Computed values

We ran DFT (PBEsol) on Ba₃SeTe₂ [P3̄m1, no. 164] and found that its conventional cell volume (6 atoms) is 236.7 Å³.
We ran PET-MAD-S 1.6 (machine-learned potential) on MoSnW₆ [Pm3̄, no. 200] and found that its unit cell volume (8 atoms) is 131.8 Å³.
We ran BEEF-vdW on BrRhTe [P3m1, no. 156] and found that its cell volume V is 83.79 Å³, its number of atoms in the cell is 3 and its volume per atom is 27.93 Å³.
We ran r2SCAN meta-GGA on C₅Ru₂Ti₆ [R3̄m, no. 166] and found that its unit-cell volume (hexagonal axes, 39 atoms) is 438.8 Å³.
We ran r2SCAN meta-GGA on K2NiF5 [P4/mmm] and found that its cell volume is 128.2 Å³ and its number of formula units Z is 1.
When body-centered cubic rubidium is calculated with PET-OMat-S (machine-learned potential), the unit cell volume is 180.8 Å³, the number of atoms in the cell is 2 and the volume per atom is 90.40 Å³.
When CuInGeS4 [I-4] is calculated with r²SCAN+rVV10, the unit cell volume is 306.6 Å³ and the number of atoms in the cell is 14.
When AgHg₂In [P4/mmm, no. 123] is calculated with r2SCAN meta-GGA, the unit cell volume (Z = 1) is 90.04 Å³ and the volume per atom is 22.51 Å³.
When RuTa₅ [P4/mmm, no. 123] is calculated with PET-OMat-S (machine-learned potential), the cell volume V is 104.7 Å³ and the number of atoms in the cell is 6.
We ran r2SCAN meta-GGA on H₃MgTl [Pm3̄m, no. 221] and found that its volume of the unit cell (5 atoms) is 64.80 Å³.
We ran r2SCAN meta-GGA on ordered PbS₀.₅Te₀.₅ [R3m, no. 160] and found that its unit cell volume (hexagonal axes, 12 atoms) is 387.0 Å³ and its volume per atom is 32.25 Å³.
When BaPb₂Rh₃ [P6/mmm, no. 191] is calculated with r2SCAN meta-GGA, the cell volume V is 136.3 Å³ and the number of formula units Z is 1.